{"compound": "cubic Ni₂VO₄ (nickel vanadium oxide)", "space_group": "Fd3̄m, #227", "method": "r²SCAN", "computed band gap [eV]": 0.00}
{"compound": "trigonal Hf₆O (hafnium oxide)", "space_group": "P3̄1c, #163", "method": "GGA-PBEsol", "formation energy [eV/atom]": -0.83}
{"compound": "tetragonal Ta₂Si (tantalum silicide)", "space_group": "I4/mcm, #140", "system": "+3% biaxial strain in the (110) plane", "method": "PET-OMAD-S (machine-learned potential)", "volume [Å³/atom]": 16.4}
{"compound": "ZrS₂ (zirconium sulfide)", "system": "two-dimensional (2D) nanosheet, two layers, parallel, S over a deeper S", "method": "PBE+D3(BJ)", "binding energy of the two layers [J/m²]": 0.388}